chalcopyrite MgSnP2
functional: the study of doping limits (r²SCAN, against HSE06's band edges)
CBM energy minus n-type Fermi-level pinning energy: 0.177 eV
Fermi-level limit for hole doping, measured upward from the top of the valence band: 0.65 eV

monoclinic MgCo2V2O8 (space group C2/m)
functional: r²SCAN+U
root-mean-square displacement of Mg along one axis at 298 K: 0.079 Å
root-mean-square displacement of Co along one axis at 298 K: 0.076 Å
root-mean-square displacement of V along one axis at 298 K: 0.063 Å
root-mean-square displacement of O along one axis at 298 K: 0.080 Å

sphalerite ZnTe, Fe_i, growth conditions most conducive to defect formation
functional: r²SCAN+rVV10 with HSE06 band edges
ΔEf(q = +2) with the Fermi energy at the VBM: 1.17 eV
ΔEf(q = +1) with the Fermi energy at the VBM: 1.32 eV
ΔEf(q = 0) with the Fermi energy at the VBM: 3.03 eV
ΔEf(q = -1) with the Fermi energy at the VBM: 5.08 eV
ΔEf(q = -2) with the Fermi energy at the VBM: 7.89 eV

monoclinic InNbO4 (space group P2/c), Mg_In
functional: DD-RSH-CAM
zero-phonon energy for electron capture at a centre of charge 0: 4.04 eV
Franck–Condon shift for electron capture at charge 0: 1.69 eV
avg. phonon energy (e⁻ capture at q = 0): 54 meV
S (Huang–Rhys, lower bound) for e⁻ capture at q = 0: 31.2
classical barrier for nonradiative electron capture in the 0 charge state: 0.82 eV
free-to-bound emission peak (radiative electron capture, initial q = 0): 2.35 eV

tetragonal TiTcN (space group P4/mmm)
functional: r2SCAN
theoretical bandgap energy: 0.00 eV

orthorhombic Sc3Co2Ge3 (space group Cmcm)
functional: r2SCAN
⟨q_Bader⟩(Sc): 1.55 e
⟨q_Bader⟩(Co): -0.62 e
⟨q_Bader⟩(Ge): -1.14 e

monoclinic Y3VO5(OH)3 (space group P2_1/m)
functional: r²SCAN+U
isochoric specific heat capacity (298 K): 0.572 kJ/(kg K)

RbCd2F5 (space group Immm)
functional: r2SCAN
shortest Cd–F distance: 2.19 Å
shortest Rb–F distance: 2.86 Å

tetragonal LaRhPdIn2 (space group P4/nmm)
functional: r2SCAN
DOS within ~0.2 eV of EF: 0.617 states/eV per atom

Cr2VTe4 (space group C2/m)
functional: r2SCAN
mean atomic volume: 25.1 Å^3/atom

beta-Ga2O3, S_O–Zn_Ga center
functional: HSE06
binding energy Eb for EF at midgap (> 0 is attractive): 0.26 eV
binding energy Eb for EF at the CBM (> 0 is attractive): 0.26 eV
binding energy Eb for neutral pair from neutral constituents (> 0 is attractive): 0.98 eV

Ga4AlP3Sb2 (space group Cm), Pb substituting for Ga (site 2 of 4), 1 in 12
functional: r²SCAN+rVV10
ΔE_sub: 1.92 eV